{"formula": "Ti3MoAl2", "sg": "I4/mmm", "xc": "r2SCAN", "density [g/cm³]": 5.10, "E_compound − E_competing phases [meV atom⁻¹]": -5, "cohesive energy [eV atom⁻¹]": 4.87, "DOS at E_F [per eV per atom]": 0.37}
{"formula": "YTh6C", "sg": "R3m", "xc": "r2SCAN", "density [g/cm³]": 10.49, "cohesive energy [eV atom⁻¹]": 6.01}
{"formula": "YCBr", "sg": "C2/m", "xc": "r2SCAN+rVV10", "density [g/cm³]": 4.67, "E_compound − E_competing phases [meV atom⁻¹]": -9, "cohesive energy [eV atom⁻¹]": 5.82, "DOS at E_F [per eV per atom]": 0.24}
{"formula": "Ba3Ti3O10", "sg": "P4/mmm", "xc": "PBE", "density [g/cm³]": 5.58, "E_compound − E_competing phases [meV atom⁻¹]": 124, "cohesive energy [eV atom⁻¹]": 6.08}
{"formula": "Sr3MnNb2O9", "sg": "P321", "xc": "r2SCAN+U", "density [g/cm³]": 5.42, "E_compound − E_competing phases [meV atom⁻¹]": -21}
{"formula": "manganese(IV) oxide", "sg": "R-3m", "xc": "PBE", "density [g/cm³]": 3.73, "E_compound − E_competing phases [meV atom⁻¹]": 35, "cohesive energy [eV atom⁻¹]": 5.03, "observed": "MnO2 (phase not stated): cohesive energy 4.5 eV per atom; MnO2 (pyrolusite, P42/mnm): density 5.234 g/cm³ (X-ray)"}
{"formula": "LaNi2In2", "sg": "I4/mmm", "xc": "r2SCAN", "density [g/cm³]": 7.69, "E_compound − E_competing phases [meV atom⁻¹]": 131, "cohesive energy [eV atom⁻¹]": 3.92, "DOS at E_F [per eV per atom]": 0.97}
{"formula": "bismuth trioxide", "sg": "Pnma", "xc": "PBE", "density [g/cm³]": 9.22, "E_compound − E_competing phases [meV atom⁻¹]": 48, "cohesive energy [eV atom⁻¹]": 4.03, "observed": "Bi2O3 (P21/c): density 9.33 g/cm³ (296.45 K), cohesive energy 3.61 eV per atom (heats of formation)"}
{"formula": "CaAlSiH", "sg": "P3m1", "xc": "r2SCAN+rVV10", "density [g/cm³]": 2.31, "E_compound − E_competing phases [meV atom⁻¹]": 4, "cohesive energy [eV atom⁻¹]": 3.76}
{"formula": "NiCrVO5", "sg": "C2/c", "xc": "r2SCAN+U", "density [g/cm³]": 4.28, "E_compound − E_competing phases [meV atom⁻¹]": 43}
{"formula": "LiCuF4", "sg": "I4/mcm", "xc": "r2SCAN", "density [g/cm³]": 3.88, "E_compound − E_competing phases [meV atom⁻¹]": 91, "cohesive energy [eV atom⁻¹]": 3.60}
{"formula": "NaPS3", "sg": "Pm", "xc": "r2SCAN+rVV10", "density [g/cm³]": 2.34, "E_compound − E_competing phases [meV atom⁻¹]": 95, "cohesive energy [eV atom⁻¹]": 3.38}
{"formula": "dimagnesium silicide", "sg": "Fm-3m", "case": "(001)-plane biaxial strain: -0.75%", "xc": "r2SCAN", "density [g/cm³]": 2.035, "mean nearest-neighbour distance [Å]": 2.729, "smallest first-neighbour distance of silicon [Å]": 2.729, "first-shell Si bond distance (max.) [Å]": 2.729, "out-of-plane strain normal to (001) [%]": 0.281, "observed": "unstrained Mg2Si (cubic, Fm-3m): density 1.99 g/cm³ (298 K)"}
{"formula": "Ta4CN3", "sg": "P-6m2", "xc": "r2SCAN", "density [g/cm³]": 14.87, "E_compound − E_competing phases [meV atom⁻¹]": 58, "cohesive energy [eV atom⁻¹]": 7.86, "DOS at E_F [per eV per atom]": 0.18}
{"formula": "AgCo2F6", "sg": "P1", "xc": "r2SCAN+U", "density [g/cm³]": 4.81, "E_compound − E_competing phases [meV atom⁻¹]": 32}
{"formula": "GdAu2", "sg": "P6222", "xc": "r2SCAN", "density [g/cm³]": 13.98, "E_compound − E_competing phases [meV atom⁻¹]": 90, "cohesive energy [eV atom⁻¹]": 4.38, "DOS at E_F [per eV per atom]": 0.43}